* V5MoGe2 (vanadium molybdenum germanide) (P-4m2, tetragonal): isotropic Eliashberg theory in PBEsol superconducting critical temperature T_c from the isotropic Eliashberg equations 22.5 K
* AuCu3-type YSn3 (Pm-3m, cubic), spin-orbit: if heavy: Eliashberg theory (on r²SCAN's linear response, with PBEsol's spin-orbit correction) superconducting critical temperature T_c from the isotropic Eliashberg equations 8.5 K, anisotropic Eliashberg Tc with the r2SCAN functional (incl. SOC correction, if any) 8.5 K, λ 1.42, logarithmic average phonon frequency ω_log in r2SCAN, including any spin-orbit correction 7.2 meV, Sommerfeld constant from r2SCAN with any spin-orbit coupling correction included 13.68 mJ/(mol K²), London magnetic penetration depth of the defect-free crystal (r2SCAN plus any SOC correction) 43 nm
* ordered Mg0.5Zn0.5Ni3N (Fm-3m, cubic): isotropic Eliashberg theory in PBEsol superconducting critical temperature T_c from the isotropic Eliashberg equations 12.7 K
* BaPdGe2 (barium palladium germanide) (Cmcm, orthorhombic): isotropic Eliashberg theory in r²SCAN superconducting critical temperature T_c from the isotropic Eliashberg equations 3.9 K
* Th2NiC2 (I4/mmm): isotropic Eliashberg theory in PBEsol superconducting critical temperature T_c from the isotropic Eliashberg equations 0.0 K